Calculated properties

According to r²SCAN, Cd1 Ge1 Pt2 [No. 59] has a volume of the unit cell of 146.9 Å³ and a number of atoms in the cell of 8.